DFT results

Within HSE06+SOC, the Zn0.4375Cd0.375Mg0.1875S0.1875Te0.8125/Hg0.375Cd0.625S0.6875Te0.3125 heterojunction, coherently strained to (001)-oriented ZnTe is found to have an electron barrier from the first layer into the second of -1.173 eV, a hole barrier from the first layer into the second of 0.182 eV, a theoretical first layer's gap of 1.734 eV and a theoretical second layer's gap of 0.743 eV.
The (211) surface of CaNi4Ga2 (space group P42/mnm) (no spin) was studied in DFT-r2SCAN, where its surface energy equals 1.43 J/m².
Within DFT-r2SCAN, SnPrLi (space group P63mc, #186) is found to have a states at the Fermi level per eV per atom of its element (Pr 5d) of 0.43, a states at the Fermi level per eV per atom of its element (Sn 5s) of 0.002 and a states at the Fermi level per eV per atom of its element (Sn 5p) of 0.095.
Cu7Pd2Ca3 (space group R-3m, #166) was studied in DFT-r2SCAN, where its mean Bader basin volume (Ca) equals 13.4 Å³, its mean Bader basin volume (Pd) equals 19.1 Å³ and its mean Bader basin volume (Cu) equals 16.7 Å³.
Within DFT-r2SCAN, Sc2(SeO3)3·3H2O (space group R3c) is found to have a nearest neighbours (H–O) of 0.97 Å, a nearest neighbours (Se–O) of 1.69 Å and a nearest neighbours (Sc–O) of 2.03 Å.
Within PET-OMat-S (machine-learned potential), Al3CuNi4 (space group P4/mmm, #123) is found to have a lowest optical phonon at the zone centre (negative if imaginary) of 111.7 cm⁻¹.
Within optB88-vdW, Ga2Ru3Mo3 (space group R3m, #160) (remark: doubtful: it includes the strain energy of another functional's geometry) is found to have a formation energy of -0.07 eV per atom.
NpBi2Cs2S6 (space group C2/m, #12) was studied in r²SCAN+rVV10, where its sizes of spin moments (with spin-orbit coupling, Np) equals 2.80 μB.